paraelectric Sn2P2S6 by DFT-HSE06 => theoretical energy gap 2.2 eV
Cs2Mg2InCl7 [I4/mmm] by DFT-HSE06 => theoretical energy gap 5.1 eV
monoclinic CHN5Te3 [Cc] by r2SCAN+D3(BJ) => theoretical energy gap 0.0 eV
rhombohedral PbCdSTe [R3m] by HSEsol => theoretical energy gap 0.5 eV
monoclinic TiMnTe4 [C2/m] by DFT (LDA) => theoretical energy gap 0.0 eV
tetragonal Ag32HfZr7Se32 [I-42m] by HSEsol => theoretical energy gap 1.8 eV
trigonal SrCaCu2Sb2 [P-3m1] by DFT-HSE06 => theoretical energy gap 0.3 eV
orthorhombic Pd3Au2Al [Cmmm], under biaxial strain of -3% in the (001) plane by DFT-r2SCAN => theoretical energy gap 0.0 eV
cubic Rb2Ge2O3 [I213] by DFT-HSE06 => theoretical energy gap 2.5 eV
FrCdSbTe3 [P21/m] by r2SCAN+rVV10 => theoretical energy gap 1.2 eV
orthorhombic Sr2CdBi2 [Cmc21] by DFT-HSE06 => theoretical energy gap 0.5 eV
monoclinic CsRbMoS4 [P21/m] by r2SCAN+rVV10 => theoretical energy gap 2.0 eV